First-principles data

Within rev-vdW-DF2, Hf3SeS5 [P31m] is found to have a unit cell volume (9 atoms) of 199.0 Å³.

Within PBEsol, ZrMo2N3 [Cmc21, no. 36] is found to have a unit cell volume (24 atoms) of 252.9 Å³ and a volume per atom of 10.54 Å³.